Formula  Space group  Functional  Remark  Result
trigonal Se  P3_121, no. 152  r2SCAN meta-GGA  doubtful: it relaxed to a cell whose proportions differ from the given one's by over 8%  unit cell volume 87.35 Å³; number of atoms in the cell 3; volume per atom 29.12 Å³
Ba2AsCl  P4/mmm  MS0  -  unit cell volume (4 atoms) 144.8 Å³; volume per atom 36.19 Å³
orthorhombic FeNiB  Ima2, no. 46  MACE-MPA-0 (machine-learned potential)  -  unit cell volume 107.1 Å³; number of atoms in the cell 12; volume per atom 8.924 Å³
orthorhombic AlP  Cmc2_1, no. 36  GFN1-xTB (tight binding)  -  unit cell volume (Z = 4) 172.1 Å³
Pr5Th3S6  R-3m  r2SCAN+rVV10  -  unit cell volume (hexagonal axes, 42 atoms) 1117 Å³
cubic NbRh3  Pm-3m, no. 221  GGA-PBEsol  -  unit cell volume 56.80 Å³; number of formula units Z 1; volume per atom 14.20 Å³
tetragonal FeRh2In3  P4/mmm, no. 123  r2SCAN meta-GGA  not the ground state  unit cell volume (6 atoms) 98.85 Å³
rhombohedral Ag3HgRu4O12  R3, no. 146  r2SCAN meta-GGA  -  unit cell volume (hexagonal axes, Z = 3) 769.2 Å³
rock-salt SiC  Fm-3m, no. 225  r2SCAN meta-GGA  -  unit cell volume (8 atoms) 65.46 Å³; volume per atom 8.183 Å³
AgAl3P2Te2  P-4m2  r2SCAN meta-GGA  -  unit cell volume (8 atoms) 201.7 Å³
Y2ZnS4  Pnma  r2SCAN meta-GGA  -  unit cell volume (Z = 4) 672.6 Å³; volume per atom 24.02 Å³
monoclinic Ba3SrAg  Cm, no. 8  r2SCAN meta-GGA  -  unit cell volume 1022 Å³; number of formula units Z 4; volume per atom 51.08 Å³
CuAgHgSiTe4  I-4  GGA-PBEsol  -  unit cell volume 462.8 Å³; number of formula units Z 2; volume per atom 28.92 Å³
rhombohedral HgIn4P4S  R3m, no. 160  HSE06 hybrid DFT  -  unit cell volume (hexagonal axes) 772.6 Å³; number of atoms in the cell 30; volume per atom 25.75 Å³
cubic Ni3Sb  Pm-3m, no. 221  CHGNet 0.3.0 (machine-learned potential)  -  unit cell volume (4 atoms) 51.68 Å³
TlTaCl6  R-3  GGA-PBE  -  unit cell volume (hexagonal axes) 800.4 Å³; number of atoms in the cell 24
triclinic IrSiO4  P1, no. 1  r2SCAN meta-GGA  -  unit cell volume (Z = 12) 840.2 Å³
orthorhombic RbTaO3  Amm2, no. 38  r2SCANh  -  unit cell volume (10 atoms) 131.9 Å³
monoclinic Nb8MnReMo2  C2/m, no. 12  PET-OMat-S (machine-learned potential)  -  unit cell volume (Z = 2) 407.2 Å³
tetragonal BiGaO2Te  I4mm, no. 107  SevenNet-l3i5 (machine-learned potential)  -  unit cell volume (10 atoms) 179.8 Å³; volume per atom 17.98 Å³
cubic VW  Fd-3m, no. 227  GGA-PBEsol  -  unit cell volume 229.3 Å³; number of formula units Z 8
monoclinic Sr2PtZn  P2_1/m, no. 11  PET-OMat-S (machine-learned potential)  -  unit cell volume 233.4 Å³; number of formula units Z 2
orthorhombic La3P2S  Immm, no. 71  r2SCAN+rVV10  -  unit cell volume 322.0 Å³; number of atoms in the cell 12
HfNF  Pmmn  r2SCAN+D4  -  unit cell volume 78.42 Å³; number of atoms in the cell 6; volume per atom 13.07 Å³